Calculated properties

Task: estimate the rev-vdW-DF2 result for Ge₄Sb₂S₇ (space group R-3m) (-3% strain along [1-100], no Poisson relaxation).
Answer: energy relative to the unstrained cell 7.371 meV/atom and uniaxial stress, positive in tension -3.608 GPa

Q: What does r2SCAN give for rocksalt gadolinium phosphide?
A: The mean phonon frequency is 180 cm-1, the Debye temperature of the mean phonon frequency is 346 K, the widest phonon gap is 43 cm-1, the zero point energy is 33.5 meV/atom and the isochoric specific heat at 298 K is 0.246 J/(g K).

Q: What does r2SCAN + SOC give for SbPF6 (space group Pm)?
A: The r2SCAN gap with the coupling is 5.09 eV.

Q: What does r2SCAN+rVV10 give for YPSe₃S (space group P-1)?
A: The hole density of states mass is 3.2 m_e, the effective density of valence states at 300 K is 1.5e+20 per cm³ and the distance to the next valence band is 0.01 eV.

Task: estimate the r2SCANh result for Y-123 (Y-123) (remark: in its own antiferromagnetic order).
Answer: net moment 0.00 μB per atom

Task: estimate the r2SCAN+rVV10 result for HgMgTe₂ (space group P-4m2).
Answer: energy above hull 15 meV/atom, cohesive energy 2.47 eV/atom, density 5.86 g/cm³ and formation energy with spin-orbit coupling -0.584 eV/atom

Q: What does HSE06 give for AgDyEuS₃ (space group C2/m) (remark: 4f levels left out)?
A: The calculated band gap is 1.03 eV.

Task: estimate the r2SCAN+rVV10 result for a fcc Cu(100)/PbFCl-type CaHBr(001) junction (remark: this method failed a lab check: work of separation).
Answer: work of separation 0.369 J/m²

Task: estimate the r2SCAN+U result for MnKRb₂F₆ (space group I4/m).
Answer: magnetisation 0.27 T

Task: estimate the r2SCAN result for LiY6Al5 (space group Cmmm).
Answer: absorption of a small sphere in water (400 to 700 nm) 14 μm²/μm³ and absorption of a small sphere in water (700 to 1350 nm) 3.1 μm²/μm³

Q: What does r2SCAN give for RuNdSi (space group P4/nmm)?
A: The elastic constant (C11) is 205 GPa, the elastic constant (C12) is 70.9 GPa, the elastic constant (C13) is 49.5 GPa, the elastic constant (C33) is 90.4 GPa, the elastic constant (C44) is 32.6 GPa and the elastic constant (C66) is 105 GPa.

Task: estimate the LDA result for PdFe₄Cr (space group F-43m).
Answer: net moment 1.79 μB per atom